crystal & symmetry & system & theory & isomeric shift of ruthenium referred to Ru metal [mm/s] \\
\hline
RuCeH4 & #63 & 99Ru Mössbauer spectrum & r²SCAN & -0.33 \\